Simulation summary

| Crystal | Space group | Method | Elastic constant (C44) [GPa] | Elastic constant (C55) [GPa] | Elastic constant (C66) [GPa] |
|---|---|---|---|---|---|
| ScNiCu | Cmcm | r2SCAN | 36.9 | 72.3 | 44.9 |